{"formula": "RbBa2TaO5", "sg": "Immm, no. 71", "xc": "DFT (PBEsol)", "remark": "doubtful", "harmonic average of the effective mass of holes over crystal directions [m_0]": 2.790}